Rb2PdSSe (space group Imm2); HSE06 hybrid DFT; volume of the conventional unit cell: 282.3 Å³; number of atoms in the cell: 10; volume per atom: 28.23 Å³
Hf4AuCuAl6 (space group No. 12); DFT (PBEsol); volume of the conventional unit cell: 398.6 Å³; number of atoms in the cell: 24
SiSn (space group No. 156); GFN1-xTB (tight binding); volume of the conventional unit cell (6 atoms): 163.4 Å³
ZrW2MoN4 (space group No. 156); DFT (PBEsol); volume of the conventional unit cell (8 atoms): 82.55 Å³
TiMoGe (space group Pnma); r2SCAN meta-GGA; volume of the conventional unit cell (Z = 4): 189.2 Å³
Rb2InPuCl6 (space group No. 14); r²SCAN+U; volume of the conventional unit cell (20 atoms): 686.0 Å³; volume per atom: 34.30 Å³
LiPtCrO4 (space group Imma); DFT (PBEsol); volume of the conventional unit cell: 297.6 Å³; number of atoms in the cell: 28; volume per atom: 10.63 Å³
Tl3AsS4 (space group Pnma); BEEF-vdW; volume of the conventional unit cell (32 atoms): 1017 Å³